CsPt2Te3 (Pmmn, no. 59) by r2SCAN+rVV10 => net moment 0.00 μB/atom
TiCuAgF8 (P3m1, no. 156), at 8 GPa by BEEF-vdW (remark: doubtful) => net moment 0.02 μB/atom
Mg4La2NdCu4 (Immm, no. 71) by GGA-PBEsol (remark: doubtful: the cells may be in different spin or electronic states, so their differences needn't come from the stated change) => net moment 0.34 μB/atom
Sr3HfTiMnO9 (P3m1, no. 156), on the lattice of Ba3HfTiMnO9 by r²SCAN => net moment 0.20 μB/atom
KYCoBr6 (C2, no. 5) by r2SCAN+U+rVV10 => net moment 0.00 μB/atom
Ti6RhZn5 (Immm) by r²SCAN => net moment 0.00 μB/atom
RuCoPbO6 (P312), -1.5% uniaxial strain along [0001] by GGA-PBEsol => net moment 0.11 μB/atom
RuI2Br (Ama2, no. 40) by r2SCAN+rVV10 => net moment 0.25 μB/atom
Rb2PuTa2O7 (I4/mmm) by r2SCAN+U => net moment 0.45 μB/atom
SrNi4O8 (R-3m, no. 166) by r2SCAN+U+rVV10 => net moment 0.00 μB/atom
Ti6RhSb2 (P-62m, no. 189) by r²SCAN => net moment 0.00 μB/atom
defect chalcopyrite CdAl2Se4 (I-4) by r²SCAN => net moment 0.00 μB/atom
CaMnTe2 (P4/nmm) by r²SCAN => net moment 0.00 μB/atom
Sc6CoRu (I4/mmm, no. 139) by r²SCAN => net moment 0.41 μB/atom
Nd2RuAl3 (P6_3/mmc, no. 194) by r2SCAN+rVV10 (remark: 4f moments left out) => net moment 0.00 μB/atom
NiIrF6 (P-31c) by r2SCAN+U => net moment 0.38 μB/atom